Calculated properties

Within DFT (r2SCAN), MgPrPO (space group R-3m) (remark: another spin order may be lower) is found to have a magnetic moment of 2.0 μB/formula unit.

PtGd2As2 (space group P63/mmc) was studied in DFT (r2SCAN), where its magnetic moment equals 7.1 μB/formula unit.

HfAl48Ge11O96 (space group C2/m) was studied in DFT (r2SCAN), where its magnetic moment equals 0.00 μB/formula unit.

HfNi3O5 (space group Pc) was studied in r²SCAN+U, where its magnetic moment equals 0.00 μB/formula unit.

MnF3 (space group C2/c) was studied in r²SCAN+U+rVV10, where its magnetic moment equals 4.0 μB/formula unit.

Within r²SCAN+rVV10, LiSc2O3 (space group Immm) is found to have a magnetic moment of 0.00 μB/formula unit.

Fe2Ir2CaSrGe4 (space group C222) was studied in DFT-PBEsol (remark: doubtful: it relaxed to a cell whose proportions differ from the given one's by over 8%; another spin order may be lower), where its magnetic moment equals 1.52 μB/formula unit.

L21 InTiPd2 was studied in revPBE, where its magnetic moment equals 0.00 μB/formula unit.

Within DFT (r2SCAN), MnYO4 (space group I41/amd) is found to have a magnetic moment of 0.00 μB/formula unit.

Al2CoSO8 (space group Cmmm) was studied in DFT (r2SCAN) (remark: another spin order may be lower), where its magnetic moment equals 1.00 μB/formula unit.

VAg3S4 (space group P-43m) was studied in DFT-PBE, where its magnetic moment equals 0.00 μB/formula unit.

Cu3Ni3Li2 (space group R32) was studied in DFT (r2SCAN), where its magnetic moment equals 0.00 μB/formula unit.

Within HSEsol, NbLi7O6 (space group P1) is found to have a magnetic moment of 0.00 μB/formula unit.

Within BLYP, full-Heusler SnCo2Mn is found to have a magnetic moment of 5.01 μB/formula unit.

Within vdW-DF, Cr2ZrHf2N5 (space group I4/mmm) (remark: another spin order may be lower) is found to have a magnetic moment of 5.52 μB/formula unit.

Within DFT (r2SCAN), Ni2Pd3Cu2Au (space group P4mm) is found to have a magnetic moment of 2.36 μB/formula unit.

Within r²SCAN+U, FeV2O6 (space group C2/m) (remark: the magnetic order is undecided) is found to have a magnetic moment of 0.00 μB/formula unit.

Within hybrid DFT (HSE06), VCuRb2Cl6 (space group P-3m1) is found to have a magnetic moment of 2.0 μB/formula unit.

Within DFT (r2SCAN), BeLi2Si3 (space group I-42d) is found to have a magnetic moment of 0.00 μB/formula unit.

Within r²SCAN+rVV10, VCa2N3 (space group C2/c) is found to have a magnetic moment of 0.00 μB/formula unit.

Within DFT (r2SCAN), InPd4Ca2Ge (space group Pmn21) is found to have a magnetic moment of 0.00 μB/formula unit.

Within DFT (r2SCAN), Al2Mn3Ge (space group Pmmm) is found to have a magnetic moment of 0.00 μB/formula unit.

V2RhS4 (space group C2/m) was studied in DFT (r2SCAN), where its magnetic moment equals 0.00 μB/formula unit.

Within DFT (r2SCAN), FeCo2NiAl2 (space group P-3m1) is found to have a magnetic moment of 6.0 μB/formula unit.